- cubic Be2NiCo (Fm-3m, No. 225): DFT-PBEsol net magnetic moment 0.00 μB/formula unit
- tetragonal TaTe4 (P4/mcc, No. 124): r²SCAN+rVV10 net magnetic moment 0.00 μB/formula unit
- monoclinic La2O4 (C2/m, No. 12): DFT-PBEsol net magnetic moment 0.00 μB/formula unit
- TiMn2Fe5 (I4/mmm): DFT-r2SCAN (remark: doubtful: it relaxed to a cell whose proportions differ from the given one's by over 8%; another spin order may be lower) net magnetic moment 18.93 μB/formula unit
- tetragonal Al4FeMn3 (P4/mmm, No. 123): DFT (LDA) net magnetic moment 5.93 μB/formula unit
- trigonal Co3La2 (P-3m1, No. 164): r²SCAN+rVV10 net magnetic moment 6.33 μB/formula unit
- orthorhombic ZrCrO3 (Pnma, No. 62): DFT (LDA) (remark: not the ground state) net magnetic moment 3.99 μB/formula unit
- GaGe3As4 (P4332): r²SCAN+rVV10 net magnetic moment 0.00 μB/formula unit
- orthorhombic MnSb4 (Fmmm, No. 69): PBEsol+SOC net magnetic moment 0.00 μB/formula unit
- KFe2O4 (C2/m): r²SCAN+U (remark: the magnetic order is undecided) net magnetic moment 6.00 μB/formula unit
- orthorhombic CrMn2TlO6 (Cmcm, No. 63): r²SCAN+rVV10 (remark: the magnetic order is undecided) net magnetic moment 0.00 μB/formula unit
- CdGaSbS (R3m): DFT-HSE06 net magnetic moment 0.00 μB/formula unit